DFT results

Ga2In2S2SeTe (Pm, monoclinic) was studied in DFT-LDA, where its unit cell volume equals 189.8 Å³ and its number of atoms in the cell equals 8.